tetragonal Be3 Ru1 (I4/mmm) by r²SCAN => volume of the unit cell 74.80 Å³, number of formula units Z 2, volume per atom 9.350 Å³